Computed values

## yttrium copper nitride (Y<sub>2</sub>CuN) [Cmcm, #63]
r²SCAN results
small-sphere absorption in water over the 400–700 nm range: 18 μm²/μm³
small-sphere absorption in water over the 700–1350 nm range: 7.5 μm²/μm³

## Mg-Pd-Zn compound Mg<sub>3</sub>PdZn<sub>2</sub> [P4/mmm, #123]
r²SCAN results
magnitude of the Zn quadrupole coupling constant: 1.91 MHz
highest-frequency Zn NQR line: 0.574 MHz

## La-Co-Rh-Pt compound La<sub>8</sub>CoRhPt<sub>2</sub> [P2/m, #10]
r²SCAN results
mean atomic volume: 32 Å³/atom

## La-Ni-Zn compound La<sub>5</sub>Ni<sub>5</sub>Zn<sub>2</sub> [C2/m, #12]
r²SCAN results
principal component of the electric field gradient at the zinc site: 8.18 ×10²¹ V/m²
EFG asymmetry parameter η at the Zn site: 0.74
magnitude of the Zn quadrupole coupling constant: 24.1 MHz
highest-frequency Zn NQR line: 6.66 MHz

## rubidium lead arsenide (RbPbAs) [P3m1, #156]
r²SCAN+rVV10 results
mean atomic volume: 35 Å³/atom

## thallium palladium platinum sulfide (Tl<sub>2</sub>Pd<sub>3</sub>PtS<sub>6</sub>) [P-3m1, #164]
r²SCAN shifted to the HSE06 gap results
computed onset–gap separation (E<sub>onset</sub> − E<sub>gap</sub>): 0.44 eV
direct optical absorption onset E<sub>onset</sub> at 10 μm⁻¹: 2.07 eV
direct absorption coefficient at 589 nm: 12 per μm
ideal solar cell efficiency η (thickness L = 0.5 μm, direct absorption): 18.2 %

## NiGeO<sub>3</sub> [Pmma, #51]
r²SCAN+U results
principal component of the electric field gradient at the nickel site: 14.8 ×10²¹ V/m²
EFG asymmetry parameter η at the Ni site: 0.08
magnitude of the Ni quadrupole coupling constant: 57.9 MHz
highest-frequency Ni NQR line: 29.0 MHz
principal component of the electric field gradient at the germanium site: -6.52 ×10²¹ V/m²
EFG asymmetry parameter η at the Ge site: 0.77

## sodalite-type Mg<sub>4</sub>P<sub>6</sub>N<sub>12</sub>S(211) slab, a half layer of N termination above N and, on the other side, a half layer of N termination above 2 P
r²SCAN results
mean surface energy γ: 2.17 J/m^2
average isotropic surface stress (positive = tensile): -0.1 N/m